Q: What does r²SCAN give for ScSe [P-6m2]?
A: The heat of formation is -1.77 eV/atom.

Q: What does r²SCAN give for Hg2GeSiP4 [I-4] (at 300 K)?
A: The median mean free path (MFP) of heat-conducting phonons is 80 nm, the median speed of heat-carrying phonons is 2.0 km s⁻¹ and the median τph (heat carriers) is 35 ps.